Calculations on the (010) facet of K2SrCd2O4 in C2/m, #12 (7.4 Å slab) with HISS yield a computed smallest direct gap of 3.444 eV.